Calculated properties

We ran r2SCAN on the (311) facet of cubic CdCu<sub>4</sub>Hf (F-43m) and found that its E<sub>surf</sub> is 1.86 J/m². When the (011) surface of Sc2Zr2O7 (Amm2) is calculated with r2SCAN, the E<sub>surf</sub> is 0.95 J/m².